Q: What does r2SCAN meta-GGA give for V3Co2Rh3 (Pmmm)?
A: The states at the Fermi level per eV per atom of its element (V 3d) is 0.81, the states at the Fermi level per eV per atom of its element (Co 3d) is 0.59 and the states at the Fermi level per eV per atom of its element (Rh 4d) is 0.41.

Q: What does r2SCAN meta-GGA give for MgPd₅Al₆ (No. 65)?
A: The states at the Fermi level per eV per atom of its element (Pd 4d) is 0.15 and the states at the Fermi level per eV per atom of its element (Al 3p) is 0.27.